First-principles data

Task: estimate the r2SCAN meta-GGA result for Mn3Nb6O11 in P-3m1.
Answer: bulk modulus K 196 GPa

Task: estimate the r2SCAN meta-GGA result for FePt2Zn in P4/mmm.
Answer: bulk modulus K 207 GPa

Q: What does r2SCAN meta-GGA give for NiIrCuAl in F-43m?
A: The bulk modulus K is 217 GPa.

Task: estimate the SCAN result for Nb2CAs MAX phase in P63/mmc.
Answer: bulk modulus K 217 GPa
Measurements on it find a bulk modulus of 224 GPa (MAX phase).

Q: What does r2SCAN meta-GGA give for TaNbMoCr in F-43m?
A: The bulk modulus K is 191 GPa.

Q: What does r2SCAN meta-GGA give for Ta7Nb8PbC16 in P-1?
A: The bulk modulus K is 291 GPa.

Q: What does r2SCAN meta-GGA give for CdGeAs2 in I-42d (at the lattice parameters of CdGeP2)?
A: The bulk modulus K is 104 GPa.
Experimentally, unstrained CdGeAs2 (I-42d) has a bulk modulus of 69.7 GPa.

Task: estimate the r2SCAN+rVV10 result for C16H12CdN10S2 in P-1.
Answer: bulk modulus K 15 GPa

Q: What does r2SCAN meta-GGA give for Ni3Pd2Cu3 in R-3m?
A: The bulk modulus K is 185 GPa.

Task: estimate the r2SCAN meta-GGA result for Ta5Ru6Cu in Immm.
Answer: bulk modulus K 266 GPa

Task: estimate the r2SCAN meta-GGA result for Ti4V2Mo5 in P-1.
Answer: bulk modulus K 175 GPa

Task: estimate the MACE-MPA-0 (machine-learned potential) result for CsAu2P in Cmcm.
Answer: bulk modulus K 28 GPa